Within r2SCAN+rVV10 with HSE06 band edges, Pm-3n Nb3Te(100) on Pnma YScO3(100) (remark: this method failed a lab check: a barrier's change between two metals on one substrate) is found to have an electron barrier of 2.02 eV and a hole barrier of 4.28 eV. GaN covered by a-Be₀.₉Mg₀.₁O was studied in r2SCAN with hybrid band edges (remark: a learned potential made the glass; this method failed a lab check: barrier for electrons), where its electron barrier equals 3.015 eV.